Calculated properties

Formula & Symmetry & Functional & Result \\
\hline
Rb2KPdO2 & Pnnm & r2SCAN+rVV10 & ΔE to next VB (same spin) 0.00 eV \\
RuTl$_{2}$Br$_{6}$ & C2/m & r2SCAN+rVV10 & ΔE to next VB (same spin) 0.39 eV \\
Mn$_{3}$CaBr$_{8}$ & R$\bar{3}$m & r2SCAN+U+rVV10 & ΔE to next VB (same spin) 0.00 eV \\
Nd$_2$NiO$_4$ (neodymium nickel oxide) & No. 139 & r2SCAN+U & ΔE to next VB (same spin) 0.68 eV \\
PrGdZn2As2O2 & P4mm & r2SCAN meta-GGA & ΔE to next VB (same spin) 0.00 eV \\
potassium oxopentachloromolybdate(V) & I4mm & r2SCAN+U+rVV10 & ΔE to next VB (same spin) 0.00 eV \\
Ba2AlCrTe5 & Cmc21 & r2SCAN+rVV10 & ΔE to next VB (same spin) 0.00 eV \\
NpTlCl$_{5}$ & C2/c & r2SCAN+rVV10 & ΔE to next VB (same spin) 0.22 eV \\
NiBa$_{2}$F$_{6}$ & P$\bar{3}$m1 & r2SCAN+U & ΔE to next VB (same spin) 0.01 eV \\
NpO$_{5}$P & Pnma & r2SCAN meta-GGA & ΔE to next VB (same spin) 0.00 eV \\
Ca2FeCrO5 & Pnma & r2SCAN+U & ΔE to next VB (same spin) 0.00 eV \\
USr$_{2}$Rb$_{3}$S$_{6}$ & C2/m & r2SCAN+rVV10 & ΔE to next VB (same spin) 0.56 eV; energy spacing ΔE between the α- and β-spin valence-band tops 0.62 eV \\
KCu3O(SO4)2Cl & Pnma & r2SCAN meta-GGA & ΔE to next VB (same spin) 0.00 eV \\
CuAg$_{3}$F$_{6}$ & R$\bar{3}$ & r2SCAN meta-GGA & ΔE to next VB (same spin) 0.00 eV \\
RaFeOsO6 & P312 & r2SCAN+U & ΔE to next VB (same spin) 0.58 eV \\
Ba2Sm2Fe4O11 & Cmmm & r2SCAN+U & ΔE to next VB (same spin) 0.00 eV \\
OsCrPbO$_{6}$ & P312 & r2SCAN meta-GGA & ΔE to next VB (same spin) 0.10 eV \\
Fe$_{2}$Li$_{2}$Cl$_{7}$ & C2/m & r2SCAN+U+rVV10 & ΔE to next VB (same spin) 1.24 eV \\
CaU2O6 & Immm & r2SCAN+U & ΔE to next VB (same spin) 0.00 eV \\
MnLa$_{2}$N$_{3}$ & Immm & r2SCAN meta-GGA & ΔE to next VB (same spin) 0.03 eV \\
NaMg2MnBr8 & P2/m & r2SCAN+U+rVV10 & ΔE to next VB (same spin) 0.02 eV \\
Rb3Cm(PO4)2 & P-3m1 & r2SCAN meta-GGA & ΔE to next VB (same spin) 0.17 eV \\
TiAl$_{2}$Br$_{8}$ & C2/c & r2SCAN+U+rVV10 & ΔE to next VB (same spin) 0.01 eV \\
I$_6$SnTlV & P312 & r2SCAN+U+rVV10 & ΔE to next VB (same spin) 0.26 eV \\